At the HSE06 + spin-orbit coupling level, conduction electrons in diaspore (AlO(OH)) shows a S at carrier concentration 1e+18 cm⁻³ and T = 300 K of -376 μV K⁻¹, a S at carrier concentration 1e+19 cm⁻³ and T = 300 K of -188 μV K⁻¹ and a S at carrier concentration 1e+20 cm⁻³ and T = 300 K of -56 μV K⁻¹.

At the HSE06 + spin-orbit coupling level, holes in KZn4Sb3O12 [No. 146] (remark: The holes are so heavy that they may hop rather than move in bands, which the calculation assumes) shows a S at carrier concentration 1e+18 cm⁻³ and T = 300 K of 797 μV K⁻¹, a S at carrier concentration 1e+19 cm⁻³ and T = 300 K of 599 μV K⁻¹, a S at carrier concentration 1e+20 cm⁻³ and T = 300 K of 400 μV K⁻¹ and a S at carrier concentration 1e+21 cm⁻³ and T = 300 K of 205 μV K⁻¹.

At the r2SCAN + spin-orbit coupling level, holes in K2CaV2O7 [No. 2] (remark: The holes are so heavy that they may hop rather than move in bands, which the calculation assumes) shows a S at carrier concentration 1e+18 cm⁻³ and T = 300 K of 718 μV K⁻¹, a S at carrier concentration 1e+19 cm⁻³ and T = 300 K of 520 μV K⁻¹, a S at carrier concentration 1e+20 cm⁻³ and T = 300 K of 321 μV K⁻¹ and a S at carrier concentration 1e+21 cm⁻³ and T = 300 K of 123 μV K⁻¹.

According to HSE06 + spin-orbit coupling, conduction electrons in BaSrCu2S2F2 [No. 99] has a S at carrier concentration 1e+18 cm⁻³ and T = 300 K of -500 μV K⁻¹, a S at carrier concentration 1e+19 cm⁻³ and T = 300 K of -304 μV K⁻¹, a S at carrier concentration 1e+20 cm⁻³ and T = 300 K of -121 μV K⁻¹ and a S at carrier concentration 1e+21 cm⁻³ and T = 300 K of -21 μV K⁻¹.

At the r2SCAN + spin-orbit coupling level, conduction electrons in TiP-type HfP [No. 194] (remark: The undoped crystal's own electrons and holes change the coefficient by 10 μV/K or more up to 10²¹ per cm³ at 300 K, up to 10²¹ at 600 K and up to 10²¹ at 900 K, and the second set's often at heavier doping and lower temperature too. Those values hang on the overlap, and on giving electrons and holes the same relaxation time. r2SCAN can close a real gap) shows a S at carrier concentration 1e+20 cm⁻³ and T = 300 K of -16 μV K⁻¹ and a S at carrier concentration 1e+21 cm⁻³ and T = 300 K of -15 μV K⁻¹.

At the HSE06 + spin-orbit coupling level, conduction electrons in InSbSe [No. 6] shows a S at carrier concentration 1e+18 cm⁻³ and T = 300 K of -370 μV K⁻¹, a S at carrier concentration 1e+19 cm⁻³ and T = 300 K of -180 μV K⁻¹, a S at carrier concentration 1e+20 cm⁻³ and T = 300 K of -59 μV K⁻¹ and a S at carrier concentration 1e+21 cm⁻³ and T = 300 K of -39 μV K⁻¹.

At the r2SCAN + spin-orbit coupling level, conduction electrons in cristobalite-like GeSe2 [No. 122] shows a S at carrier concentration 1e+18 cm⁻³ and T = 300 K of -502 μV K⁻¹, a S at carrier concentration 1e+19 cm⁻³ and T = 300 K of -305 μV K⁻¹, a S at carrier concentration 1e+20 cm⁻³ and T = 300 K of -128 μV K⁻¹ and a S at carrier concentration 1e+21 cm⁻³ and T = 300 K of -40 μV K⁻¹.

At the HSE06 + spin-orbit coupling level, conduction electrons in Ag2HgGeTeSe3 [No. 8] shows a S at carrier concentration 1e+18 cm⁻³ and T = 300 K of -162 μV K⁻¹ and a S at carrier concentration 1e+19 cm⁻³ and T = 300 K of -64 μV K⁻¹.

According to HSE06 + spin-orbit coupling, holes in Sr2BiV3O11 [No. 2] (remark: The holes are so heavy that they may hop rather than move in bands, which the calculation assumes) has a S at carrier concentration 1e+18 cm⁻³ and T = 300 K of 685 μV K⁻¹, a S at carrier concentration 1e+19 cm⁻³ and T = 300 K of 486 μV K⁻¹, a S at carrier concentration 1e+20 cm⁻³ and T = 300 K of 288 μV K⁻¹ and a S at carrier concentration 1e+21 cm⁻³ and T = 300 K of 88 μV K⁻¹.

According to r2SCAN + spin-orbit coupling, holes in Ca2Pd3O8 [No. 166] (remark: The undoped crystal's own electrons and holes change the coefficient by 10 μV/K or more up to 10¹⁹ per cm³ at 900 K, and the second set's often at heavier doping and lower temperature too. Those values, of which some even have their sign reversed, hang on the gap, and on giving electrons and holes the same relaxation time. r2SCAN usually makes a gap too narrow. HSE06 gives these bands a gap of 2.78 eV; The holes are so heavy that they may hop rather than move in bands, which the calculation assumes) has a S at carrier concentration 1e+18 cm⁻³ and T = 300 K of 709 μV K⁻¹, a S at carrier concentration 1e+19 cm⁻³ and T = 300 K of 511 μV K⁻¹, a S at carrier concentration 1e+20 cm⁻³ and T = 300 K of 316 μV K⁻¹ and a S at carrier concentration 1e+21 cm⁻³ and T = 300 K of 144 μV K⁻¹.

According to HSE06 + spin-orbit coupling, conduction electrons in Ca5Ta4O15 [No. 165] has a S at carrier concentration 1e+18 cm⁻³ and T = 300 K of -547 μV K⁻¹, a S at carrier concentration 1e+19 cm⁻³ and T = 300 K of -350 μV K⁻¹, a S at carrier concentration 1e+20 cm⁻³ and T = 300 K of -166 μV K⁻¹ and a S at carrier concentration 1e+21 cm⁻³ and T = 300 K of -104 μV K⁻¹.

At the r2SCAN + spin-orbit coupling level, holes in BaBiO2Cl [No. 63] shows a S at carrier concentration 1e+18 cm⁻³ and T = 300 K of 680 μV K⁻¹, a S at carrier concentration 1e+19 cm⁻³ and T = 300 K of 482 μV K⁻¹, a S at carrier concentration 1e+20 cm⁻³ and T = 300 K of 283 μV K⁻¹ and a S at carrier concentration 1e+21 cm⁻³ and T = 300 K of 89 μV K⁻¹.

According to r2SCAN + spin-orbit coupling, electrons in Ta3Ga2 [P4/mbm] (remark: The undoped crystal's own electrons and holes change the coefficient by 10 μV/K or more up to 10²¹ per cm³ at 300 K, up to 10²¹ at 600 K and up to 10²¹ at 900 K, and the second set's often at heavier doping and lower temperature too. Those values, of which some even have their sign reversed, hang on the overlap, and on giving electrons and holes the same relaxation time. HSE06 gives these bands no gap) has a S at carrier concentration 1e+18 cm⁻³ and T = 300 K of 8 μV K⁻¹, a S at carrier concentration 1e+19 cm⁻³ and T = 300 K of 8 μV K⁻¹, a S at carrier concentration 1e+20 cm⁻³ and T = 300 K of 8 μV K⁻¹ and a S at carrier concentration 1e+21 cm⁻³ and T = 300 K of 10 μV K⁻¹.

According to r2SCAN + spin-orbit coupling, holes in NaAl(CO3)(OH)2 [No. 74] (remark: The holes are so heavy that they may hop rather than move in bands, which the calculation assumes) has a S at carrier concentration 1e+18 cm⁻³ and T = 300 K of 763 μV K⁻¹, a S at carrier concentration 1e+19 cm⁻³ and T = 300 K of 564 μV K⁻¹, a S at carrier concentration 1e+20 cm⁻³ and T = 300 K of 366 μV K⁻¹ and a S at carrier concentration 1e+21 cm⁻³ and T = 300 K of 172 μV K⁻¹.

At the r2SCAN + spin-orbit coupling level, holes in wurtzite AlSb (remark: The undoped crystal's own electrons and holes change the coefficient by 10 μV/K or more up to 10¹⁸ per cm³ at 900 K, and the second set's often at heavier doping and lower temperature too. Those values hang on the gap, and on giving electrons and holes the same relaxation time. r2SCAN usually makes a gap too narrow. HSE06 gives these bands a gap of 1.42 eV) shows a S at carrier concentration 1e+18 cm⁻³ and T = 300 K of 358 μV K⁻¹, a S at carrier concentration 1e+19 cm⁻³ and T = 300 K of 183 μV K⁻¹ and a S at carrier concentration 1e+20 cm⁻³ and T = 300 K of 86 μV K⁻¹.

At the HSE06 + spin-orbit coupling level, holes in YBO2Se [No. 36] shows a S at carrier concentration 1e+18 cm⁻³ and T = 300 K of 526 μV K⁻¹, a S at carrier concentration 1e+19 cm⁻³ and T = 300 K of 328 μV K⁻¹, a S at carrier concentration 1e+20 cm⁻³ and T = 300 K of 134 μV K⁻¹ and a S at carrier concentration 1e+21 cm⁻³ and T = 300 K of 13 μV K⁻¹.

At the r2SCAN + spin-orbit coupling level, holes in Ba2LaSbO6 [C2/m] (remark: The holes are so heavy that they may hop rather than move in bands, which the calculation assumes) shows a S at carrier concentration 1e+18 cm⁻³ and T = 300 K of 801 μV K⁻¹, a S at carrier concentration 1e+19 cm⁻³ and T = 300 K of 603 μV K⁻¹, a S at carrier concentration 1e+20 cm⁻³ and T = 300 K of 404 μV K⁻¹ and a S at carrier concentration 1e+21 cm⁻³ and T = 300 K of 204 μV K⁻¹.

At the HSE06 + spin-orbit coupling level, holes in Cu2HgSiTe2Se2 [No. 5] shows a S at carrier concentration 1e+18 cm⁻³ and T = 300 K of 360 μV K⁻¹, a S at carrier concentration 1e+19 cm⁻³ and T = 300 K of 181 μV K⁻¹, a S at carrier concentration 1e+20 cm⁻³ and T = 300 K of 79 μV K⁻¹ and a S at carrier concentration 1e+21 cm⁻³ and T = 300 K of 44 μV K⁻¹.

At the HSE06 + spin-orbit coupling level, holes in K4Be3O5 [No. 15] (remark: The holes are so heavy that they may hop rather than move in bands, which the calculation assumes) shows a S at carrier concentration 1e+18 cm⁻³ and T = 300 K of 775 μV K⁻¹, a S at carrier concentration 1e+19 cm⁻³ and T = 300 K of 577 μV K⁻¹, a S at carrier concentration 1e+20 cm⁻³ and T = 300 K of 378 μV K⁻¹ and a S at carrier concentration 1e+21 cm⁻³ and T = 300 K of 181 μV K⁻¹.

At the HSE06 + spin-orbit coupling level, conduction electrons in ordered Ba1.5Sr0.5Ge [No. 72] shows a S at carrier concentration 1e+18 cm⁻³ and T = 300 K of -285 μV K⁻¹, a S at carrier concentration 1e+19 cm⁻³ and T = 300 K of -123 μV K⁻¹ and a S at carrier concentration 1e+20 cm⁻³ and T = 300 K of -46 μV K⁻¹.

At the HSE06 + spin-orbit coupling level, conduction electrons in Ba2MgSeO6 [No. 225] shows a S at carrier concentration 1e+18 cm⁻³ and T = 300 K of -356 μV K⁻¹, a S at carrier concentration 1e+19 cm⁻³ and T = 300 K of -171 μV K⁻¹ and a S at carrier concentration 1e+20 cm⁻³ and T = 300 K of -49 μV K⁻¹.

According to HSE06 + spin-orbit coupling, electrons in NbNiTe5 [Cmcm] has a S at carrier concentration 1e+18 cm⁻³ and T = 300 K of 1 μV K⁻¹, a S at carrier concentration 1e+19 cm⁻³ and T = 300 K of 1 μV K⁻¹, a S at carrier concentration 1e+20 cm⁻³ and T = 300 K of 1 μV K⁻¹ and a S at carrier concentration 1e+21 cm⁻³ and T = 300 K of 3 μV K⁻¹.

According to r2SCAN + spin-orbit coupling, holes in PtSeO3 [No. 11] has a S at carrier concentration 1e+18 cm⁻³ and T = 300 K of 666 μV K⁻¹, a S at carrier concentration 1e+19 cm⁻³ and T = 300 K of 469 μV K⁻¹, a S at carrier concentration 1e+20 cm⁻³ and T = 300 K of 280 μV K⁻¹ and a S at carrier concentration 1e+21 cm⁻³ and T = 300 K of 125 μV K⁻¹.

According to HSE06 + spin-orbit coupling, holes in BaAu2P4 [No. 70] has a S at carrier concentration 1e+18 cm⁻³ and T = 300 K of 525 μV K⁻¹, a S at carrier concentration 1e+19 cm⁻³ and T = 300 K of 326 μV K⁻¹, a S at carrier concentration 1e+20 cm⁻³ and T = 300 K of 133 μV K⁻¹ and a S at carrier concentration 1e+21 cm⁻³ and T = 300 K of 21 μV K⁻¹.

According to HSE06 + spin-orbit coupling, holes in Zr3Pd4Bi4 [No. 121] has a S at carrier concentration 1e+18 cm⁻³ and T = 300 K of 546 μV K⁻¹, a S at carrier concentration 1e+19 cm⁻³ and T = 300 K of 350 μV K⁻¹, a S at carrier concentration 1e+20 cm⁻³ and T = 300 K of 168 μV K⁻¹ and a S at carrier concentration 1e+21 cm⁻³ and T = 300 K of 65 μV K⁻¹.

According to r2SCAN + spin-orbit coupling, conduction electrons in Bi4Ti3O12 [No. 7] has a S at carrier concentration 1e+18 cm⁻³ and T = 300 K of -515 μV K⁻¹, a S at carrier concentration 1e+19 cm⁻³ and T = 300 K of -317 μV K⁻¹, a S at carrier concentration 1e+20 cm⁻³ and T = 300 K of -128 μV K⁻¹ and a S at carrier concentration 1e+21 cm⁻³ and T = 300 K of -43 μV K⁻¹.

According to r2SCAN + spin-orbit coupling, holes in La2CrO6 [No. 15] has a S at carrier concentration 1e+18 cm⁻³ and T = 300 K of 779 μV K⁻¹, a S at carrier concentration 1e+19 cm⁻³ and T = 300 K of 581 μV K⁻¹, a S at carrier concentration 1e+20 cm⁻³ and T = 300 K of 383 μV K⁻¹ and a S at carrier concentration 1e+21 cm⁻³ and T = 300 K of 189 μV K⁻¹.

According to r2SCAN + spin-orbit coupling, conduction electrons in CuPtAsS2 [No. 36] (remark: The undoped crystal's own electrons and holes change the coefficient by 10 μV/K or more up to 10²⁰ per cm³ at 300 K, up to 10²⁰ at 600 K and up to 10²¹ at 900 K, and the second set's often at heavier doping and lower temperature too. Those values hang on the overlap, and on giving electrons and holes the same relaxation time. r2SCAN can close a real gap. HSE06 gives these bands a gap of 0.43 eV) has a S at carrier concentration 1e+18 cm⁻³ and T = 300 K of -30 μV K⁻¹, a S at carrier concentration 1e+19 cm⁻³ and T = 300 K of -36 μV K⁻¹, a S at carrier concentration 1e+20 cm⁻³ and T = 300 K of -71 μV K⁻¹ and a S at carrier concentration 1e+21 cm⁻³ and T = 300 K of -59 μV K⁻¹.

According to r2SCAN + spin-orbit coupling, conduction electrons in orthorhombic perovskite NdScO3 has a S at carrier concentration 1e+18 cm⁻³ and T = 300 K of -642 μV K⁻¹, a S at carrier concentration 1e+19 cm⁻³ and T = 300 K of -445 μV K⁻¹, a S at carrier concentration 1e+20 cm⁻³ and T = 300 K of -254 μV K⁻¹ and a S at carrier concentration 1e+21 cm⁻³ and T = 300 K of -109 μV K⁻¹.

At the HSE06 + spin-orbit coupling level, holes in Ru2TiGe [No. 225] shows a S at carrier concentration 1e+18 cm⁻³ and T = 300 K of 390 μV K⁻¹, a S at carrier concentration 1e+19 cm⁻³ and T = 300 K of 205 μV K⁻¹ and a S at carrier concentration 1e+20 cm⁻³ and T = 300 K of 68 μV K⁻¹.

At the r2SCAN + spin-orbit coupling level, electrons in D022 VAl3 [I4/mmm] (remark: The undoped crystal's own electrons and holes change the coefficient by 10 μV/K or more up to 10²⁰ per cm³ at 300 K, up to 10²¹ at 600 K and up to 10²¹ at 900 K, and the second set's often at heavier doping and lower temperature too. Those values, of which some even have their sign reversed, hang on the overlap, and on giving electrons and holes the same relaxation time. HSE06 gives these bands no gap) shows a S at carrier concentration 1e+18 cm⁻³ and T = 300 K of 2 μV K⁻¹, a S at carrier concentration 1e+19 cm⁻³ and T = 300 K of 1 μV K⁻¹, a S at carrier concentration 1e+20 cm⁻³ and T = 300 K of -5 μV K⁻¹ and a S at carrier concentration 1e+21 cm⁻³ and T = 300 K of -24 μV K⁻¹.

At the HSE06 + spin-orbit coupling level, holes in SrLaAgTe2S [Cmcm] shows a S at carrier concentration 1e+18 cm⁻³ and T = 300 K of 413 μV K⁻¹, a S at carrier concentration 1e+19 cm⁻³ and T = 300 K of 226 μV K⁻¹, a S at carrier concentration 1e+20 cm⁻³ and T = 300 K of 103 μV K⁻¹ and a S at carrier concentration 1e+21 cm⁻³ and T = 300 K of 29 μV K⁻¹.